DFT results

Formula	Symmetry	Theory	Remark	Result
Sc3Ni4Zn2	C2/m, monoclinic	GGA-PBEsol	-	volume of the unit cell 258.1 Å³; number of atoms in the cell 18
GeSi5N8	Pm, monoclinic	PET-OMat-S (machine-learned potential)	-	volume of the conventional unit cell 153.2 Å³; number of formula units Z 1
MnVRh2	P4/mmm	GGA-PBEsol	not the ground state	unit-cell volume (12 atoms) 157.3 Å³
Pb2Sn2HgTe5	Cm, monoclinic	GGA-PBEsol	-	volume of the conventional unit cell 634.1 Å³; number of formula units Z 2